Crystal & Space group & Method & Result \\
\hline
AlCo₃IrTi₃ & C222₁ & HSE & cell volume V 436.7 Å³; number of atoms in the cell 32; volume per atom 13.65 Å³ \\
B₂FeRu & Imm2 & r²SCAN & cell volume V 74.85 Å³; number of atoms in the cell 8 \\
O₅Sc₂Si & Cmc2₁ & MACE-MPA-0 (machine-learned potential) & cell volume V 379.1 Å³; number of atoms in the cell 32; volume per atom 11.85 Å³ \\
Ca₂Ga₂Ni₃ & C2/m & r²SCAN & cell volume V 250.6 Å³; number of formula units Z 2 \\
Ge₂N₈SiSn₃ & Pm & PET-MAD-S 1.6 (machine-learned potential) & cell volume V 197.6 Å³; number of formula units Z 1 \\
Al₃PSb₂ & P3m1 & vdW-DF-C09 & cell volume V 160.0 Å³; number of formula units Z 1 \\
Li2Ti2WOF14 & C2 & r2SCAN+rVV10 & cell volume V (80 atoms) 959.2 Å³ \\
H₆NaSrY & P6̄ & r²SCAN & cell volume V 111.6 Å³; number of atoms in the cell 9; volume per atom 12.40 Å³ \\
Ag₂CaGe & Cmc2₁ & r²SCAN & cell volume V (Z = 4) 329.9 Å³ \\
ordered Hg₀.₅Zn₀.₅Se & Ima2 & GGA-PBEsol & cell volume V 817.7 Å³; number of atoms in the cell 32 \\
CsRb3Br4F4 & Amm2 & GGA-PBEsol & cell volume V 654.5 Å³; number of formula units Z 2 \\
D019 Co₃V & P6₃/mmc & r²SCAN & cell volume V 87.36 Å³; number of formula units Z 2 \\
Li3In & Fm-3m & GGA-PBE & cell volume V (16 atoms) 293.1 Å³ \\
ScSn₂ & I4₁/amd & GGA-PBE & cell volume V (Z = 8) 573.2 Å³ \\
GeMoTc₂ & Fm3̄m & r²SCAN & cell volume V 230.6 Å³; number of formula units Z 4 \\
Pt₃Ti₅ & Im3̄m & DFT-LDA & cell volume V (16 atoms) 238.9 Å³ \\